{"formula": "orthorhombic IrNiCrW", "sg": "Pmmm", "xc": "r2SCAN meta-GGA", "saturation magnetic polarisation J_s [T]": 0.22, "P(E_F) [%]": -10}
{"formula": "orthorhombic IrFe5Hf6", "sg": "Cmmm", "xc": "r2SCAN meta-GGA", "net spin moment [Bohr magnetons per atom]": 0.0}
{"formula": "MgZrAl2", "sg": "P4/mmm", "xc": "r2SCAN meta-GGA", "Fermi-level DOS projected onto Zr 4d orbitals (per eV per Zr atom)": 0.65, "Fermi-level DOS projected onto Al 3p orbitals (per eV per Al atom)": 0.14}
{"formula": "Sr3Ag4Al2", "sg": "C2/m", "xc": "r2SCAN meta-GGA", "maximum ρλ over the transport axes [×10⁻¹⁶ Ω m²]": 40.2}
{"formula": "(1 1 0)-oriented cubic InCu2Tb surface", "sg": "Fm-3m", "xc": "DFT (PBEsol)", "E_surf [J/m2]": 1.4}
{"formula": "FeOF", "sg": "Pmmn", "xc": "r²SCAN+U+rVV10", "volume [Å³ per atom]": 11}
{"formula": "hexagonal Ni5Ge2", "sg": "P63cm", "case": "C_{i} center", "xc": "r2SCAN meta-GGA", "C binding energy (one added atom) [eV]": -1.66, "lattice volume expansion due to a single carbon interstitial [Å³]": 8.2, "total magnetic moment of the cell with one extra C atom relative to the pristine cell [μ_B]": 0.00}
{"formula": "β-AlGa0.5In0.5O3/β-AlGaO3, strained to β-Ga2O3 (−201)", "xc": "a dielectric-dependent hybrid+SOC", "conduction-band edge of the second layer above that of the first layer [eV]": 0.520, "theoretical band gap E_g of the first layer [eV]": 5.13, "theoretical band gap E_g of the second layer [eV]": 6.05}
{"formula": "rhombohedral ordered Mg0.2Cd0.8S", "sg": "R3m", "case": "Mg_{Cd} center, Wyck. 3a, frac. coords. 0 0 0.8, most defect-favoring growth limit", "xc": "r²SCAN+rVV10 with HSE06 band edges", "formation energy (charge +2, Fermi level at VBM) [eV]": 0.92, "formation energy (charge 0, Fermi level at VBM) [eV]": 0.06}
{"formula": "AuZn", "sg": "P213", "experimental value": "AuZn (Pm-3m): formation enthalpy = -46.1 kJ/mol (298 K)", "xc": "r2SCAN meta-GGA", "formation energy from the elements [eV/atom]": -0.2}
{"formula": "cubic ZnPt6Sb", "sg": "Fm-3m", "xc": "DFT (PBEsol)", "frequency of the lowest Γ-point optical mode (negative values denote imaginary frequencies) [cm⁻¹]": -34.45}
{"formula": "C14H19NO3S", "sg": "P-1", "xc": "r²SCAN+rVV10", "per-atom electron population of the occupied N(2p) states": 3.6, "band center ε_2p − E_VBM of occupied N states [eV]": -4.98, "per-atom electron population of the occupied S(3p) states": 1.4, "band center ε_3p − E_VBM of occupied S states [eV]": -7.61}
{"formula": "2D heterostructure PtS2/SiH", "xc": "HSE06 with r²SCAN's spin-orbit shift", "theoretical band gap E_g of the bottom layer [eV]": 2.91, "theoretical band gap E_g of the top layer [eV]": 2.62}
{"formula": "orthorhombic Bi2GeO5", "sg": "Cmc21", "case": "Ge_{i} center", "xc": "DD-RSH-CAM", "remark": "further charges may be stable", "free-to-bound emission linewidth at room temperature (hole capture in charge state +3) [eV]": 0.75}
{"formula": "Li2Mn3I8", "sg": "R-3m", "xc": "r²SCAN+U+rVV10", "theoretical min. direct gap [eV]": 3.01, "theoretical E_gap with SO coupling [eV]": 2.70}
{"formula": "monoclinic Sc2DyRb3Te6", "sg": "C2/m", "xc": "r²SCAN+rVV10", "average electron effective mass [m₀]": 0.64}